We ran r²SCAN+U on the (0 0 1) surface of SrCo₂P₂O₈ (P-1) (Co-terminated, with O beneath) and found that its moment within spheres of topmost atoms (Co) is 2.52 μB.